Calculated properties

HSE06 + spin-orbit coupling predicts that AgIrS$_{2}$ (P2$_{1}$/m, monoclinic) has a undoped conductivity over relaxation time (900 K) of 0.00028 ×10¹⁸ per Ω m s.
r2SCAN + spin-orbit coupling gives AgP$_{2}$ScSe$_{6}$ (P-31c, trigonal) a undoped conductivity over relaxation time (900 K) of 0.00035 ×10¹⁸ per Ω m s.
HSE06 + spin-orbit coupling predicts that RhAsO4 (I41md) has a undoped conductivity over relaxation time (900 K) of 0.0012 ×10¹⁸ per Ω m s.
r2SCAN + spin-orbit coupling gives Cu$_{2}$GeSTe$_{3}$Zn (Cm, monoclinic) (remark: The undoped crystal's own electrons and holes change the coefficient by 10 μV/K or more up to 10¹⁹ per cm³ at 300 K, up to 10²⁰ at 600 K and up to 10²⁰ at 900 K, and the second set's often at heavier doping and lower temperature too. Those values, of which some even have their sign reversed, hang on the overlap, and on giving electrons and holes the same relaxation time. r2SCAN can close a real gap. HSE06 gives these bands a gap of 0.41 eV) a undoped conductivity over relaxation time (300 K) of 2.0 ×10¹⁸ per Ω m s, a undoped conductivity over relaxation time (600 K) of 3.6 ×10¹⁸ per Ω m s and a undoped conductivity over relaxation time (900 K) of 6.3 ×10¹⁸ per Ω m s.
r2SCAN + spin-orbit coupling gives tantalum diarsenide (C2/m, monoclinic) (remark: The undoped crystal's own electrons and holes change the coefficient by 10 μV/K or more up to 10²⁰ per cm³ at 300 K, up to 10²⁰ at 600 K and up to 10²¹ at 900 K, and the second set's often at heavier doping and lower temperature too. Those values, of which some even have their sign reversed, hang on the overlap, and on giving electrons and holes the same relaxation time. r2SCAN can close a real gap. HSE06 gives these bands no gap) a undoped conductivity over relaxation time (third, 300 K) of 16 ×10¹⁸ per Ω m s, a undoped conductivity over relaxation time (third, 600 K) of 22 ×10¹⁸ per Ω m s and a undoped conductivity over relaxation time (third, 900 K) of 28 ×10¹⁸ per Ω m s.
r2SCAN + spin-orbit coupling predicts that CuCdAlTe3 (Cm) (remark: The undoped crystal's own electrons and holes change the coefficient by 10 μV/K or more up to 10¹⁸ per cm³ at 900 K, and the second set's often at heavier doping and lower temperature too. Those values hang on the gap, and on giving electrons and holes the same relaxation time. r2SCAN usually makes a gap too narrow. HSE06 gives these bands a gap of 1.36 eV) has a undoped conductivity over relaxation time (600 K) of 0.00041 ×10¹⁸ per Ω m s and a undoped conductivity over relaxation time (900 K) of 0.017 ×10¹⁸ per Ω m s.
HSE06 + spin-orbit coupling gives ilmenite-type CuO$_{3}$V (R-3, rhombohedral) a undoped conductivity over relaxation time (900 K) of 0.0046 ×10¹⁸ per Ω m s.
HSE06 + spin-orbit coupling gives GeNiPt$_{2}$ (Fmmm, orthorhombic) a undoped conductivity over relaxation time (300 K) of 54 ×10¹⁸ per Ω m s, a undoped conductivity over relaxation time (600 K) of 64 ×10¹⁸ per Ω m s and a undoped conductivity over relaxation time (900 K) of 76 ×10¹⁸ per Ω m s.
HSE06 + spin-orbit coupling gives PtS$_{5}$Ta (Cmcm, orthorhombic) a undoped conductivity over relaxation time (a, 300 K) of 260 ×10¹⁸ per Ω m s, a undoped conductivity over relaxation time (a, 600 K) of 260 ×10¹⁸ per Ω m s and a undoped conductivity over relaxation time (a, 900 K) of 270 ×10¹⁸ per Ω m s.
r2SCAN + spin-orbit coupling predicts that Ba$_{2}$SiTe$_{4}$ (P2$_{1}$/m, monoclinic) has a undoped conductivity over relaxation time (600 K) of 2e-05 ×10¹⁸ per Ω m s and a undoped conductivity over relaxation time (900 K) of 0.0023 ×10¹⁸ per Ω m s.
HSE06 + spin-orbit coupling gives AsSb$_{3}$Te$_{6}$ (P2$_{1}$/m, monoclinic) a undoped conductivity over relaxation time (best conducting, 300 K) of 0.029 ×10¹⁸ per Ω m s, a undoped conductivity over relaxation time (best conducting, 600 K) of 1.0 ×10¹⁸ per Ω m s, a undoped conductivity over relaxation time (best conducting, 900 K) of 3.6 ×10¹⁸ per Ω m s, a undoped conductivity over relaxation time (second, 300 K) of 0.014 ×10¹⁸ per Ω m s, a undoped conductivity over relaxation time (second, 600 K) of 0.44 ×10¹⁸ per Ω m s and a undoped conductivity over relaxation time (second, 900 K) of 1.4 ×10¹⁸ per Ω m s.
r2SCAN + spin-orbit coupling predicts that Al$_{2}$AsCuSe$_{2}$ (I-4m2, tetragonal) (remark: The undoped crystal's own electrons and holes change the coefficient by 10 μV/K or more up to 10¹⁸ per cm³ at 900 K, and the second set's often at heavier doping and lower temperature too. Those values hang on the gap, and on giving electrons and holes the same relaxation time. r2SCAN usually makes a gap too narrow. HSE06 gives these bands a gap of 1.77 eV) has a undoped conductivity over relaxation time (a, 600 K) of 0.00012 ×10¹⁸ per Ω m s, a undoped conductivity over relaxation time (a, 900 K) of 0.0096 ×10¹⁸ per Ω m s, a undoped conductivity over relaxation time (c, 600 K) of 5.3e-05 ×10¹⁸ per Ω m s and a undoped conductivity over relaxation time (c, 900 K) of 0.0032 ×10¹⁸ per Ω m s.
r2SCAN + spin-orbit coupling predicts that KTe$_{2}$Y (R-3m, rhombohedral) has a undoped conductivity over relaxation time (a, 900 K) of 0.0027 ×10¹⁸ per Ω m s and a undoped conductivity over relaxation time (c, 900 K) of 0.00077 ×10¹⁸ per Ω m s.
r2SCAN + spin-orbit coupling predicts that CsMo$_{3}$S$_{3}$ (P6$_{3}$/m, hexagonal) (remark: The undoped crystal's own electrons and holes change the coefficient by 10 μV/K or more up to 10²⁰ per cm³ at 300 K, up to 10²⁰ at 600 K and up to 10²⁰ at 900 K, and the second set's often at heavier doping and lower temperature too. Those values, of which some even have their sign reversed, hang on the gap, and on giving electrons and holes the same relaxation time. r2SCAN usually makes a gap too narrow. HSE06 gives these bands a gap of 0.02 eV) has a undoped conductivity over relaxation time (300 K) of 58 ×10¹⁸ per Ω m s, a undoped conductivity over relaxation time (600 K) of 68 ×10¹⁸ per Ω m s and a undoped conductivity over relaxation time (900 K) of 70 ×10¹⁸ per Ω m s.
HSE06 + spin-orbit coupling gives BaGe$_{2}$Li (Pnma, orthorhombic) a undoped conductivity over relaxation time (300 K) of 190 ×10¹⁸ per Ω m s, a undoped conductivity over relaxation time (600 K) of 190 ×10¹⁸ per Ω m s and a undoped conductivity over relaxation time (900 K) of 190 ×10¹⁸ per Ω m s.
HSE06 + spin-orbit coupling predicts that BaIn2As2 (P2/m) has a undoped conductivity over relaxation time (best conducting, 600 K) of 0.0053 ×10¹⁸ per Ω m s, a undoped conductivity over relaxation time (best conducting, 900 K) of 0.080 ×10¹⁸ per Ω m s, a undoped conductivity over relaxation time (second, 600 K) of 0.0047 ×10¹⁸ per Ω m s, a undoped conductivity over relaxation time (second, 900 K) of 0.078 ×10¹⁸ per Ω m s, a undoped conductivity over relaxation time (third, 600 K) of 0.0017 ×10¹⁸ per Ω m s and a undoped conductivity over relaxation time (third, 900 K) of 0.025 ×10¹⁸ per Ω m s.
r2SCAN + spin-orbit coupling predicts that Ag$_{3}$PTe$_{4}$ (Pmn2$_{1}$, orthorhombic) (remark: The undoped crystal's own electrons and holes change the coefficient by 10 μV/K or more up to 10¹⁸ per cm³ at 300 K, up to 10¹⁹ at 600 K and up to 10²⁰ at 900 K, and the second set's often at heavier doping and lower temperature too. Those values hang on the gap, and on giving electrons and holes the same relaxation time. r2SCAN usually makes a gap too narrow. HSE06 gives these bands a gap of 0.52 eV) has a undoped conductivity over relaxation time (c, 300 K) of 0.055 ×10¹⁸ per Ω m s, a undoped conductivity over relaxation time (c, 600 K) of 0.41 ×10¹⁸ per Ω m s and a undoped conductivity over relaxation time (c, 900 K) of 1.3 ×10¹⁸ per Ω m s.
r2SCAN + spin-orbit coupling predicts that AuIrSe$_{2}$ (R-3m, rhombohedral) (remark: The undoped crystal's own electrons and holes change the coefficient by 10 μV/K or more up to 10¹⁸ per cm³ at 600 K and up to 10¹⁹ at 900 K, and the second set's often at heavier doping and lower temperature too. Those values, of which some even have their sign reversed, hang on the gap, and on giving electrons and holes the same relaxation time. r2SCAN usually makes a gap too narrow. HSE06 gives these bands a gap of 1.40 eV) has a undoped conductivity over relaxation time (600 K) of 0.010 ×10¹⁸ per Ω m s and a undoped conductivity over relaxation time (900 K) of 0.21 ×10¹⁸ per Ω m s.
HSE06 + spin-orbit coupling gives Ag2BeGeSe4 (I-4) a undoped conductivity over relaxation time (a, 900 K) of 0.00020 ×10¹⁸ per Ω m s and a undoped conductivity over relaxation time (c, 900 K) of 0.00019 ×10¹⁸ per Ω m s.
HSE06 + spin-orbit coupling gives CrCu$_{2}$S$_{4}$ (I-42m, tetragonal) a undoped conductivity over relaxation time (600 K) of 0.00017 ×10¹⁸ per Ω m s and a undoped conductivity over relaxation time (900 K) of 0.013 ×10¹⁸ per Ω m s.
HSE06 + spin-orbit coupling gives CuPtGaO4 (Imma) a undoped conductivity over relaxation time (a, 900 K) of 0.0020 ×10¹⁸ per Ω m s, a undoped conductivity over relaxation time (b, 900 K) of 0.0015 ×10¹⁸ per Ω m s and a undoped conductivity over relaxation time (c, 900 K) of 0.0021 ×10¹⁸ per Ω m s.
r2SCAN + spin-orbit coupling gives γ-palladium(II) chloride (P2$_{1}$/c, monoclinic) (remark: The undoped crystal's own electrons and holes change the coefficient by 10 μV/K or more up to 10¹⁸ per cm³ at 600 K and up to 10¹⁹ at 900 K, and the second set's often at heavier doping and lower temperature too. Those values, of which some even have their sign reversed, hang on the gap, and on giving electrons and holes the same relaxation time. r2SCAN usually makes a gap too narrow. HSE06 gives these bands a gap of 2.08 eV) a undoped conductivity over relaxation time (best conducting, 600 K) of 0.0054 ×10¹⁸ per Ω m s, a undoped conductivity over relaxation time (best conducting, 900 K) of 0.14 ×10¹⁸ per Ω m s, a undoped conductivity over relaxation time (second, 600 K) of 0.0030 ×10¹⁸ per Ω m s, a undoped conductivity over relaxation time (second, 900 K) of 0.070 ×10¹⁸ per Ω m s, a undoped conductivity over relaxation time (third, 600 K) of 0.0029 ×10¹⁸ per Ω m s and a undoped conductivity over relaxation time (third, 900 K) of 0.070 ×10¹⁸ per Ω m s.
HSE06 + spin-orbit coupling predicts that AsPRh (P2$_{1}$/c, monoclinic) has a undoped conductivity over relaxation time (600 K) of 0.0047 ×10¹⁸ per Ω m s and a undoped conductivity over relaxation time (900 K) of 0.14 ×10¹⁸ per Ω m s.
r2SCAN + spin-orbit coupling predicts that potassium tetrabromoplatinate(II) (P4/mmm, tetragonal) (remark: The undoped crystal's own electrons and holes change the coefficient by 10 μV/K or more up to 10¹⁸ per cm³ at 900 K, and the second set's often at heavier doping and lower temperature too. Those values hang on the gap, and on giving electrons and holes the same relaxation time. r2SCAN usually makes a gap too narrow. HSE06 gives these bands a gap of 2.53 eV) has a undoped conductivity over relaxation time (a, 900 K) of 0.0022 ×10¹⁸ per Ω m s and a undoped conductivity over relaxation time (c, 900 K) of 0.00053 ×10¹⁸ per Ω m s.
r2SCAN + spin-orbit coupling gives Ba$_{2}$LiSi$_{3}$ (Fddd, orthorhombic) (remark: The undoped crystal's own electrons and holes change the coefficient by 10 μV/K or more up to 10¹⁹ per cm³ at 300 K, up to 10²⁰ at 600 K and up to 10²¹ at 900 K, and the second set's often at heavier doping and lower temperature too. Those values, of which some even have their sign reversed, hang on the gap, and on giving electrons and holes the same relaxation time. r2SCAN usually makes a gap too narrow. HSE06 gives these bands a gap of 0.34 eV) a undoped conductivity over relaxation time (c, 300 K) of 0.026 ×10¹⁸ per Ω m s, a undoped conductivity over relaxation time (c, 600 K) of 0.70 ×10¹⁸ per Ω m s and a undoped conductivity over relaxation time (c, 900 K) of 2.3 ×10¹⁸ per Ω m s.
HSE06 + spin-orbit coupling predicts that AuAlTe2 (Pccm) has a undoped conductivity over relaxation time (a, 900 K) of 0.00049 ×10¹⁸ per Ω m s, a undoped conductivity over relaxation time (b, 900 K) of 0.00060 ×10¹⁸ per Ω m s and a undoped conductivity over relaxation time (c, 900 K) of 0.00095 ×10¹⁸ per Ω m s.
r2SCAN + spin-orbit coupling gives α-Mg3Bi2 (P-3m1) (remark: The undoped crystal's own electrons and holes change the coefficient by 10 μV/K or more up to 10²⁰ per cm³ at 300 K, up to 10²⁰ at 600 K and up to 10²⁰ at 900 K, and the second set's often at heavier doping and lower temperature too. Those values, of which some even have their sign reversed, hang on the overlap, and on giving electrons and holes the same relaxation time. r2SCAN can close a real gap. HSE06 gives these bands no gap) a undoped conductivity over relaxation time (a, 300 K) of 10 ×10¹⁸ per Ω m s, a undoped conductivity over relaxation time (a, 600 K) of 14 ×10¹⁸ per Ω m s, a undoped conductivity over relaxation time (a, 900 K) of 20 ×10¹⁸ per Ω m s, a undoped conductivity over relaxation time (c, 300 K) of 20 ×10¹⁸ per Ω m s, a undoped conductivity over relaxation time (c, 600 K) of 23 ×10¹⁸ per Ω m s and a undoped conductivity over relaxation time (c, 900 K) of 28 ×10¹⁸ per Ω m s.
HSE06 + spin-orbit coupling predicts that GaIn$_{3}$P$_{4}$ (P-43m, cubic) has a undoped conductivity over relaxation time (900 K) of 0.00037 ×10¹⁸ per Ω m s.
r2SCAN + spin-orbit coupling predicts that Bi$_{2}$BrO$_{4}$Tm (P4/mmm, tetragonal) has a undoped conductivity over relaxation time (a, 900 K) of 0.00025 ×10¹⁸ per Ω m s and a undoped conductivity over relaxation time (c, 900 K) of 0.00016 ×10¹⁸ per Ω m s.
r2SCAN + spin-orbit coupling predicts that SiTe$_{3}$Y (P-31m, trigonal) (remark: The undoped crystal's own electrons and holes change the coefficient by 10 μV/K or more up to 10¹⁸ per cm³ at 900 K, and the second set's often at heavier doping and lower temperature too. Those values hang on the gap, and on giving electrons and holes the same relaxation time. r2SCAN usually makes a gap too narrow. HSE06 gives these bands a gap of 1.21 eV) has a undoped conductivity over relaxation time (a, 600 K) of 0.0017 ×10¹⁸ per Ω m s, a undoped conductivity over relaxation time (a, 900 K) of 0.056 ×10¹⁸ per Ω m s, a undoped conductivity over relaxation time (c, 600 K) of 0.00064 ×10¹⁸ per Ω m s and a undoped conductivity over relaxation time (c, 900 K) of 0.021 ×10¹⁸ per Ω m s.
r2SCAN + spin-orbit coupling gives Ba5Au2O8 (I4/mmm) a undoped conductivity over relaxation time (900 K) of 0.00025 ×10¹⁸ per Ω m s.
HSE06 + spin-orbit coupling gives AuPS$_{4}$ (P-1, triclinic) a undoped conductivity over relaxation time (900 K) of 4.7e-05 ×10¹⁸ per Ω m s.